Simulation summary

At the r2SCAN+rVV10 level, S₂SnSr in P2₁/c, #14 shows a DOS effective mass md* of the conduction band of 0.80 m0, an effective density of states for electrons at T = 300 K of 1.8e+19 cm^-3, an energy offset of the second conduction band from the first of 0.28 eV, an effective mass of holes of 0.34 m0, a mh* (DOS) of 0.51 m0 and a Nv at 300 K of 9.1e+18 cm^-3.
At the DFT (r2SCAN) level, S₅SnSr₂ in P2₁2₁2, #18 shows a DOS effective mass md* of the conduction band of 0.44 m0, an effective density of states for electrons at T = 300 K of 7.4e+18 cm^-3, an energy offset of the second conduction band from the first of 0.14 eV, an effective mass of holes of 5.9 m0, a mh* (DOS) of 5.1 m0 and a Nv at 300 K of 2.9e+20 cm^-3.
At the r2SCAN+rVV10 level, C14H12CoN8 in P-1 shows a DOS effective mass md* of the conduction band of 5.0 m0, an effective density of states for electrons at T = 300 K of 2.8e+20 cm^-3, an energy of the next same-spin conduction band above the lowest conduction band of 0.06 eV, a separation between the spin-up and spin-down conduction band minima of 0.47 eV, an effective mass of holes of 18 m0 and a mh* (DOS) of 7.0 m0.
According to DFT (r2SCAN), AgCl₄HgLi in Imma, #74 has a DOS effective mass md* of the conduction band of 0.39 m0, an effective density of states for electrons at T = 300 K of 6.1e+18 cm^-3, an energy offset of the second conduction band from the first of 0.36 eV, an effective mass of holes of 3.0 m0, a mh* (DOS) of 8.6 m0 and a Nv at 300 K of 6.3e+20 cm^-3.
At the DFT (r2SCAN) level, CsF₅RbZn in Pmmm, #47 shows a DOS effective mass md* of the conduction band of 25 m0, an effective density of states for electrons at T = 300 K of 3.1e+21 cm^-3, an effective mass of holes of 2.4 m0, a mh* (DOS) of 7.0 m0, a Nv at 300 K of 4.6e+20 cm^-3 and an energy offset ΔE to the next same-spin valence band of 0.64 eV.
At the r2SCAN+rVV10 level, Cl₃LiRbTl in P2₁/m, #11 shows a DOS effective mass md* of the conduction band of 1.4 m0, an effective density of states for electrons at T = 300 K of 4e+19 cm^-3, an energy offset of the second conduction band from the first of 0.78 eV, an effective mass of holes of 8.9 m0, a mh* (DOS) of 10 m0 and a Nv at 300 K of 8.5e+20 cm^-3.
At the DFT (r2SCAN) level, BiF₁₅Zr₃ in P1̄, #2 shows a DOS effective mass md* of the conduction band of 5.6 m0, an effective density of states for electrons at T = 300 K of 3.3e+20 cm^-3, an energy offset of the second conduction band from the first of 0.00 eV, an effective mass of holes of 7.0 m0, a mh* (DOS) of 6.2 m0 and a Nv at 300 K of 3.9e+20 cm^-3.
According to r2SCAN+U, CoMg₆O₈V in P4/mmm, #123 has a DOS effective mass md* of the conduction band of 12 m0, an effective density of states for electrons at T = 300 K of 1e+21 cm^-3, an energy of the next same-spin conduction band above the lowest conduction band of 0.79 eV, an effective mass of holes of 4.0 m0, a mh* (DOS) of 5.5 m0 and a Nv at 300 K of 3.3e+20 cm^-3.
At the DFT (r2SCAN) level, Ba₂CuLa₄O₁₀Pt in Cmmm, #65 shows a DOS effective mass md* of the conduction band of 15 m0, an effective density of states for electrons at T = 300 K of 1.5e+21 cm^-3, an energy of the next same-spin conduction band above the lowest conduction band of 1.21 eV, a separation between the spin-up and spin-down conduction band minima of 1.15 eV, an effective mass of holes of 4.1 m0 and a mh* (DOS) of 5.4 m0.
According to r2SCAN+rVV10, C₁₀H₁₄F₃NO₃S in P2₁, #4 has a DOS effective mass md* of the conduction band of 19 m0, an effective density of states for electrons at T = 300 K of 2.1e+21 cm^-3, an energy offset of the second conduction band from the first of 0.00 eV, an effective mass of holes of 4.9 m0, a mh* (DOS) of 6.1 m0 and a Nv at 300 K of 3.8e+20 cm^-3.
At the r2SCAN+U+rVV10 level, Fe₂I₈KPb in P1, #1 shows a DOS effective mass md* of the conduction band of 9.0 m0, an effective density of states for electrons at T = 300 K of 6.7e+20 cm^-3, an energy of the next same-spin conduction band above the lowest conduction band of 0.01 eV, an effective mass of holes of 6.8 m0, a mh* (DOS) of 5.3 m0 and a Nv at 300 K of 3.1e+20 cm^-3.
At the DFT (r2SCAN) level, Cs₃O₆Se₂Tl in P3̄m1, #164 shows a DOS effective mass md* of the conduction band of 1.2 m0, an effective density of states for electrons at T = 300 K of 3.2e+19 cm^-3, an energy offset of the second conduction band from the first of 0.00 eV, an effective mass of holes of 0.86 m0, a mh* (DOS) of 0.83 m0 and a Nv at 300 K of 1.9e+19 cm^-3.